DFT results

## wurtzite-derived Zn<sub>3</sub>MoN<sub>4</sub>
r2SCAN meta-GGA results
EFG tensor eigenvalue V<sub>zz</sub> for Mo: 1.13 ×10²¹ V/m²
quadrupole asymmetry parameter for molybdenum: 0.23
abs(C<sub>Q</sub>) for Mo: 0.599 MHz
highest nuclear quadrupole resonance frequency of molybdenum: 0.178 MHz

## La2MgAg3Al4 [P-4m2]
r2SCAN meta-GGA results
abs(C<sub>Q</sub>) for Mg: 4.86 MHz
highest nuclear quadrupole resonance frequency of magnesium: 1.46 MHz

## cubic CsH(110)/rhombohedral RbLuSe<sub>2</sub>(10-14) heterojunction
r2SCAN+rVV10 with HSE06 band edges results
valence band lineup (CsH measured from RbLuSe<sub>2</sub>): -0.34 eV
conduction band lineup (CsH measured from RbLuSe<sub>2</sub>): 0.23 eV

## NaAuH2 [R-3m]
r2SCAN meta-GGA results
bulk modulus: 23 GPa

## AlF<sub>3</sub> [Pm-3m, no. 221]
r2SCAN meta-GGA results
Kurtz–Perry effective second-harmonic generation coefficient d<sub>KP</sub>: 0.00 pm/V
d<sub>max</sub> for E(2ω) ∥ E(ω): 0.00 pm/V

## MgTi<sub>2</sub>Co<sub>2</sub> [P4/mbm, no. 127]
r2SCAN meta-GGA results
Ti-3d N(E<sub>F</sub>) per eV per Ti atom: 0.75
Co-3d N(E<sub>F</sub>) per eV per Co atom: 0.47

## SrAgO<sub>2</sub> [P4/mmm, no. 123]
DFT-LDA results
min. optical phonon freq. at Γ (imag. as negative): 88.91 cm-1

## C<sub>4</sub>H<sub>6</sub>ClLiN<sub>2</sub> [Pca2<sub>1</sub>, no. 29], hole-type charge carriers
HSE06 + spin-orbit coupling results
thermopower at 900 K for a doping level of 1e+18 cm⁻³: 751 uV/K
thermopower at 900 K for a doping level of 1e+19 cm⁻³: 553 uV/K
thermopower at 900 K for a doping level of 1e+20 cm⁻³: 353 uV/K
thermopower at 900 K for a doping level of 1e+21 cm⁻³: 144 uV/K